First-principles data

Task: estimate the r²SCAN+rVV10 result for AgCl6KSn2 (P1).
Answer: 5p-projected electron count per Sn site in the occupied bands 1.5, 3p-projected electron count per Cl site in the occupied bands 5.5 and chlorine 3p band centre (filled states only, valence band top at zero) -2.67 eV

Task: estimate the r2SCAN result for the 119Sn Mössbauer spectrum of LuSn2 (Cmcm).
Answer: average isomer shift relative to CaSnO3 or SnO2 2.15 mm/s

Task: estimate the r2SCAN result for Mg4Zn2Ga5 (P2/m).
Answer: electric field gradient (EFG) Vzz at zinc nuclei 4.72 ×10²¹ V/m², asymmetry parameter of the electric field gradient at Zn 0.31, absolute value of eQV_zz/h at the zinc nucleus 13.9 MHz and max. NQR freq. (Zn) 4.11 MHz

Task: estimate the r2SCAN result for Pt6TaTi (P4/mmm).
Answer: magnitude of ms(Ti) with SOC 0.48 μ_B

Task: estimate the HSE06 result for AgAu3Zn4 (R-3m) (shear strain of +2.25% between the [0001] and [11-20] directions).
Answer: density of states within about 0.2 eV of the Fermi energy 0.216 states/eV per atom, E(ε) − E(0) 0.636 meV atom⁻¹ and shear stress 0.613 GPa

Task: estimate the r²SCAN+rVV10 result for P63/mmc Ti(0001) on I-42d CuAlS2(101).
Answer: minimum atom–atom distance between film and substrate 2.42 angstrom and interfacial dipole energy 0.189 eV

Q: What does PBEsol give for a film with its surfaces parallel to the (100) planes of FeGeRh2 (thickness: approx. 8 Å, indexing: ordered cell, substitution: Ru for outermost Fe)?
A: The density of states within about 0.2 eV of the Fermi energy is 0.963 states/eV per atom, the spin polarization P close to the Fermi level is -6.95 % and the maximum atom-resolved spin moment is 3.010 μ_B.

Q: What does r2SCAN give for HfN2Y (P63/mmc)?
A: The ρ is 9.51 g/cm^3, the cohesive energy per atom is 6.88 eV/atom and the density of states at the Fermi energy is 0.353 per eV per atom.

Q: What does r²SCAN+rVV10 give for Ta (110) on NiGe (011)?
A: The separation between the metal and substrate slabs is 1.90 angstrom.

Q: What does r²SCAN+rVV10 give for Cl2La2Si (P-3m1)?
A: The formation energy from the elements is -1.91 eV/atom.

Task: estimate the r²SCAN with HSE06's shift result for Si–As–Te glass (36 at.% Si, 24 at.% As and 40 at.% Te) (remark: a learned potential made the glass; this method failed a lab check: Tauc gap, between like materials).
Answer: calculated optical band gap (Tauc) 1.067 eV

Q: What does r²SCAN with spin–orbit coupling give for electrons in AgAuTeSe3 (P21/m) (remark: The undoped crystal's own electrons and holes change the coefficient by 10 μV/K or more up to 10¹⁹ per cm³ at 300 K, up to 10²⁰ at 600 K and up to 10²⁰ at 900 K, and the second set's often at heavier doping and lower temperature too. Those values, of which some even have their sign reversed, hang on the overlap, and on giving electrons and holes the same relaxation time. r2SCAN can close a real gap. HSE06 gives these bands a gap of 0.28 eV)?
A: The absolute Seebeck coefficient S(T = 900 K) at doping level N = 1e+18 cm⁻³ is 3 μV/K, the absolute Seebeck coefficient S(T = 900 K) at doping level N = 1e+19 cm⁻³ is -9 μV/K, the absolute Seebeck coefficient S(T = 900 K) at doping level N = 1e+20 cm⁻³ is -104 μV/K and the absolute Seebeck coefficient S(T = 900 K) at doping level N = 1e+21 cm⁻³ is -97 μV/K.

Q: What does LDA give for AlH6LiTl2 (Fm-3m)?
A: The lowest Γ-point phonon frequency excluding acoustic modes (imaginary reported as negative) is 50.03 1/cm, the onset energy of strong light absorption (abs. coeff. 10/μm) is 2.718 eV, the reflectance R at λ = 589 nm is 31.09 %, the real part of the complex refractive index at 589 nm is 3.515, the extinction coefficient at 589 nm is 0.134 and the real part of the complex refractive index at 193 nm is 0.961.

Task: estimate the r2SCAN result for AlCuGaIr (Cmme).
Answer: imaginary part of the dielectric constant due to interband transitions at 3 eV 20 and imaginary part of the dielectric constant due to interband transitions at 5 eV 11

Q: What does rVV10 give for a two-dimensional structure of MoTe6V2 (C2/m) (1 layer thick)?
A: The cleavage energy Ecl is 0.47 J m⁻².

Task: estimate the r²SCAN+rVV10 result for a chalcopyrite CuInTe2 (110)/tetragonal CdSnAs2 (110) stack.
Answer: interface separation work (W_sep) 1.14 J m⁻², d_min across the interface 2.35 angstrom and dipole at the interface -0.06 eV